Computed values

## C5H7BClNO2 in Pc
r2SCAN+rVV10 results
46 component of the elastic stiffness tensor in Voigt notation: 7.6 GPa

## Hf2ZrNiPd3As4 in Pm
HSE06 + spin-orbit coupling results
intrinsic conductivity per relaxation time σ/τ at room temperature along the least conductive axis: 8.0 ×10¹⁸ per Ω m s
intrinsic conductivity per relaxation time σ/τ at 600 K along the least conductive axis: 8.4 ×10¹⁸ per Ω m s
intrinsic conductivity per relaxation time σ/τ at 900 K along the least conductive axis: 9.2 ×10¹⁸ per Ω m s

## B20-type manganese monogermanide, neutral vacant Ge site (VGe), germanium-rich environment
r2SCAN results
defect formation energy: 0.7 eV

## sodalite-type Mg4P6N12S, Si substitutional on N (SiN)
HSE06 results
(0/−) CTL above the VBM: 3.96 eV
(0/−) CTL below the CBM: 2.39 eV

## Zr3Bi in I-4
r2SCAN results
remark: metallic, and in good metals electrons carry most of the heat
bulk-to-shear modulus ratio: 2.30
longitudinal wave velocity: 4.39 km/s
shear sound velocity: 2.30 km/s
Debye-averaged speed of sound: 2.57 km/s
Debye temperature: 265 K
κ_ph,min: 0.60 W/(m K)

## CdTi(PO4)2 in C2/m
r2SCAN + spin-orbit coupling results
spin splitting of the valence band: 0.00 meV
coefficient α of the SOC-induced valence-band spin splitting: 0.00 eV Å
conduction-band spin splitting Δ_c: 0.00 meV
spin-splitting parameter α of the conduction band: 0.00 eV Å

## AgZn2BO4 in I-42m
r2SCAN results
maximum longitudinal piezoelectric modulus e: 0.52 C m⁻²
highest longitudinal piezoelectric charge constant d: 4.3 pC/N
maximum shear piezoelectric charge constant: 8.3 pC/N
magnitude of d_h: 0.0 pC/N
piezoelectric voltage constant g_33 maximized over crystal orientation: 45.3 mV m/N
maximum thickness-mode electromechanical coupling coefficient k_t²: 1.1 %

## Nb3TeIBr3Cl3 in P-3m1
DD-r2SCANH with spin-orbit coupling results
DD-r²SCANH E_g(min. direct) − E_g(fundamental): 0.00 eV

## SrB2S4(01-15) in R-3, outermost layer a half layer of S, subsurface 2 S and B, from the bulk band edges
HSE06 results
conduction band minimum below the vacuum level: 3.2 eV

## TlCeMo2O8 in P-3m1
r2SCAN+U results
nearest-neighbour Mo–O distance: 1.72 angstrom
nearest-neighbour Ce–O distance: 2.37 angstrom
nearest-neighbour Tl–O distance: 2.97 angstrom

## Cd (0001) on a HfO2 (110) (polar orthorhombic hafnia structure) substrate
r2SCAN+rVV10 results
remark: this method failed a lab check: a work of adhesion's change between two substrates
separation work: 0.84 J/m²
metal–substrate work of adhesion W_a (not exceeding 2σ_metal): 0.84 J/m²
equilibrium contact angle: 34 deg

## PdPt7Bi2As2 in I4/mmm
r2SCAN results
imaginary part of the interband dielectric function at 0.5 eV: 99
imaginary part of the interband dielectric function at 0.75 eV: 53
imaginary part of the interband dielectric function at 1 eV: 45
imaginary part of the interband dielectric function at 1.25 eV: 43
imaginary part of the interband dielectric function at 1.5 eV: 30
imaginary part of the interband dielectric function at 2 eV: 20